r2SCAN predicts that tetragonal lithium strontium palladium arsenide LiSr2Pd4As3 in P-4m2 has a hull distance of 16 meV atom⁻¹, a crystal binding energy relative to isolated atoms of 3.88 eV atom⁻¹, a density of states at the Fermi energy of 0.44 per eV per atom, an unrenormalized Sommerfeld coefficient γ0 of 10.3 mJ/(mol K²) and a D_calc of 7.12 g/cm3. r2SCAN gives tetragonal lanthanum nickel gallium arsenide La2Ni4GaAs3 in P-4m2 a hull distance of 50 meV atom⁻¹, a crystal binding energy relative to isolated atoms of 4.67 eV atom⁻¹, a density of states at the Fermi energy of 0.49 per eV per atom, an unrenormalized Sommerfeld coefficient γ0 of 11.6 mJ/(mol K²) and a D_calc of 7.92 g/cm3. r2SCAN gives orthorhombic intermetallic Ca3Pt in Pnma a hull distance of 5 meV atom⁻¹, a crystal binding energy relative to isolated atoms of 3.62 eV atom⁻¹, a density of states at the Fermi energy of 0.56 per eV per atom, an unrenormalized Sommerfeld coefficient γ0 of 5.28 mJ/(mol K²), a D_calc of 4.31 g/cm3 and a formation energy per atom including spin-orbit coupling of -0.617 eV atom⁻¹. r2SCAN predicts that monoclinic Li4O6 in Cc has a hull distance of 90 meV atom⁻¹, a crystal binding energy relative to isolated atoms of 3.47 eV atom⁻¹, a density of states at the Fermi energy of 0.30 per eV per atom, an unrenormalized Sommerfeld coefficient γ0 of 7.0 mJ/(mol K²) and a D_calc of 2.22 g/cm3.